{"compound": "Ni5Ge2", "space_group": "Cccm", "method": "r²SCAN", "avg. Bader vol. (Ni) [Å^3]": 10.9, "avg. Bader vol. (Ge) [Å^3]": 13.1}
{"compound": "Mg2Ag3Zn3", "space_group": "Pmmm", "method": "r²SCAN", "Ag 4d PDOS at E_F (states/eV/Ag atom)": 0.029, "Zn 3d PDOS at E_F (states/eV/Zn atom)": 0.004}
{"compound": "LaPN2", "space_group": "C2/c", "method": "r²SCAN", "mass per unit volume [g/cc]": 4.69, "energy relative to competing phases [meV atom⁻¹]": 203, "E_coh per atom [eV atom⁻¹]": 5.39}
{"compound": "C10H11NO2", "space_group": "P21", "method": "r2SCAN+rVV10", "C 2p PDOS per atom integrated over occupied states": 2.7, "centre of gravity of the occupied C 2p states with respect to the top of the valence band [eV]": -4.97, "H 1s PDOS per atom integrated over occupied states": 0.7, "centre of gravity of the occupied H 1s states with respect to the top of the valence band [eV]": -5.05, "O 2p PDOS per atom integrated over occupied states": 4.5, "centre of gravity of the occupied O 2p states with respect to the top of the valence band [eV]": -3.80}
{"compound": "Li2CaBr4", "space_group": "C2/m", "method": "r2SCAN+rVV10", "CBM effective mass [m0]": 0.81}
{"compound": "Sr2CuGe2Si", "space_group": "Fmmm", "method": "r²SCAN", "Cu 3d PDOS per atom integrated over occupied states": 9.8, "occupied Cu 3d band center relative to the Fermi level [eV]": -3.29, "Ge 4s PDOS per atom integrated over occupied states": 1.5, "occupied Ge 4s band center relative to the Fermi level [eV]": -8.78, "Ge 4p PDOS per atom integrated over occupied states": 3.5, "occupied Ge 4p band center relative to the Fermi level [eV]": -2.66}
{"compound": "Bi2O3", "space_group": "P63mc", "system": "holes", "method": "r2SCAN with spin–orbit coupling", "300 K Seebeck coefficient when doped to 1e+18 carriers per cubic centimeter [μV K⁻¹]": 673, "300 K Seebeck coefficient when doped to 1e+19 carriers per cubic centimeter [μV K⁻¹]": 475, "300 K Seebeck coefficient when doped to 1e+20 carriers per cubic centimeter [μV K⁻¹]": 277, "300 K Seebeck coefficient when doped to 1e+21 carriers per cubic centimeter [μV K⁻¹]": 78}
{"compound": "PmTiSbO6", "space_group": "P-31c", "method": "r²SCAN", "E(VB) − E(VB−1) [eV]": 0.00}
{"compound": "BaMgAuAg", "space_group": "R3m", "method": "r²SCAN", "volume [A^3/atom]": 28}
{"compound": "MoO2IBr", "space_group": "Cc", "method": "r2SCAN+rVV10", "energy above the convex hull [meV atom⁻¹]": 23, "E_coh per atom [eV atom⁻¹]": 4.26, "mass per unit volume [g/cc]": 4.73, "formation energy with SOC [eV atom⁻¹]": -1.333}
{"compound": "Sr2ZnAl4Si3", "space_group": "P-4m2", "method": "r²SCAN", "real part ε_1 of the complex permittivity for 633 nm light": 5.0, "imaginary part of the dielectric function at 633 nm": 23}
{"compound": "LiCuInF6", "space_group": "P42nm", "method": "HSE", "magnitude of the largest Cu magnetic moment within atomic spheres [μB]": 0.85}
{"compound": "Ca6Ga2Sb", "space_group": "Immm", "method": "r²SCAN", "μ_0M_s [T]": 0.045, "spin polarization at the Fermi level [%]": 12}
{"compound": "a-SiAlOxNy (Si:Al = 55:45, O:N = 69:31)", "method": "r2SCAN+rVV10", "remark": "a learned potential made the glass", "κ_min (Cahill-Pohl, 300 K) [W/m-K]": 1.4, "high-T Cahill-Watson-Pohl minimum thermal conductivity [W/m-K]": 1.9, "longitudinal acoustic (LA) sound velocity v_LA [km s⁻¹]": 8.10, "shear wave velocity [km s⁻¹]": 4.64}
{"compound": "La4BiTe2S", "space_group": "P2/m", "method": "r2SCAN+rVV10", "avg. Bader vol. (La) [Å^3]": 24.6, "avg. Bader vol. (Bi) [Å^3]": 43.6, "avg. Bader vol. (Te) [Å^3]": 43.0, "avg. Bader vol. (S) [Å^3]": 30.7}
{"compound": "TiP2Se6", "space_group": "R3", "system": "calculated at 600 K", "method": "r2SCAN+rVV10", "lattice thermal conductivity along the a axis [W/m-K]": 2.6, "lattice thermal conductivity along the b axis [W/m-K]": 2.6, "lattice thermal conductivity along the c axis [W/m-K]": 0.54}
{"compound": "Y3Si5/Si (001) metal-semiconductor junction, with Se segregated at the interface", "method": "r2SCAN with HSE06 band edges", "remark": "this method failed its lab check", "Schottky barrier to the conduction band [eV]": 0.40, "Schottky barrier to the valence band [eV]": 0.72}
{"compound": "GeSSe", "space_group": "Ima2", "method": "MGGAC", "hole effective mass (harmonic mean over directions) [m0]": 1.903}
{"compound": "C24H28N4O4", "space_group": "P-1", "method": "r2SCAN+rVV10", "shortest C–H distance [angstrom]": 1.08, "shortest O–N distance [angstrom]": 1.26, "shortest C–N distance [angstrom]": 1.28, "NN C–C separation [angstrom]": 1.39}
{"compound": "Fe6IrPt", "space_group": "P4/mmm", "method": "r²SCAN", "mean Bader effective charge Q_B of Fe [e]": 0.38, "mean Bader effective charge Q_B of Ir [e]": -1.14, "mean Bader effective charge Q_B of Pt [e]": -1.16}
{"compound": "Mo0.75Nb1.25O5", "space_group": "C2/c", "system": "chemically disordered alloy", "method": "r²SCAN", "mean nearest-neighbor Nb–O bond distance [angstrom]": 2.01, "mean nearest-neighbor Mo–O bond distance [angstrom]": 1.98}
{"compound": "Ba2GeSe4", "space_group": "P21/m", "system": "mobile holes (h⁺)", "method": "r2SCAN with spin–orbit coupling", "600 K Seebeck coefficient when doped to 1e+18 carriers per cubic centimeter [μV K⁻¹]": 603, "600 K Seebeck coefficient when doped to 1e+19 carriers per cubic centimeter [μV K⁻¹]": 406, "600 K Seebeck coefficient when doped to 1e+20 carriers per cubic centimeter [μV K⁻¹]": 216, "600 K Seebeck coefficient when doped to 1e+21 carriers per cubic centimeter [μV K⁻¹]": 65}
{"compound": "Ca2Co6P5", "space_group": "I4/mmm", "method": "r²SCAN", "mass per unit volume [g/cc]": 5.67}
{"compound": "LuF3", "space_group": "P63/m", "method": "HSEsol", "volume [A^3/atom]": 12}